DFT results

magnesium-doped AlN containing 9 mol% GaN, with a dopant concentration of 10^16.6 cm⁻³, after growth in 10^0 bar of hydrogen at 1125 °C and anion share 1 followed by annealing at 1125 °C
functional: HSE (33% exact exchange)
remark: hydrogen from H2 or its compound with the anion, whichever gives it the lower chemical potential
acceptor level EA: 0.868 eV

GaAs grown in a hydrogen ambient (10^−1 bar, 475 °C, anion share 0.7) with Zn at a doping level of 10^19.6 cm⁻³ and given a post-growth anneal at 475 °C
functional: HSE (33% exact exchange) with charged-cell correction
acceptor level EA: 0.0236 eV

aluminum-doped 4H-SiC with a doping concentration of 10^20.08 cm⁻³, grown at 2030 °C, an anion share of 1 and a hydrogen pressure of 10^−1 bar
functional: HSE06 with charged-cell correction
remark: hydrogen from H2 or its compound with the anion, whichever gives it the lower chemical potential
acceptor level EA: 0.213 eV

Be-doped CuAlS2 (10^18.8 cm⁻³) grown at 650 °C with an anion share of 1 and a Cu share of 1
functional: VASP (PBEsol)
acceptor level EA: 0.215 eV
log₁₀ of the charge carried by compensating defects in e per cm³: 15.82
supersaturation of the dopant: -0.334 eV

CuGaSe2, doped with 10^20.7 cm⁻³ Zn, grown at 650 °C with anion share 1 and copper share 1
functional: VASP (PBEsol)
acceptor level EA: 0.0408 eV
supersaturation of the dopant: -0.175 eV

SnS containing 10^18.75 Na atoms/cm³, grown at 350 °C and anion richness 1 (0 = anion-poor, 1 = anion-rich)
functional: HSE (33% exact exchange)
acceptor level EA: 0.00140 eV

BAs containing 10^19.2 Be atoms/cm³, grown at 900 °C and anion richness 0.8 (0 = anion-poor, 1 = anion-rich)
functional: HSE06 (33% exact exchange in cubic BN) with charge corrections
acceptor level EA: 0.0488 eV

aluminum-doped 4H-SiC with a doping concentration of 10^20.7 cm⁻³, annealed at 1250 °C after growth at 2200 °C, an anion share of 1 and a hydrogen pressure of 10^−4 bar
functional: HSE06 with charged-cell correction
remark: hydrogen from H2 or its compound with the anion, whichever gives it the lower chemical potential
acceptor level EA: 0.213 eV